Computed values

* ordered Al₀.₂₅In₀.₇₅Se₂ (space group Cm): PBEsol+D3(BJ) (remark: doubtful: it includes the strain energy of another functional's geometry) excess enthalpy over a mechanical mixture of C2/m InSe₂ and C2/m AlSe₂ 16.07 meV/atom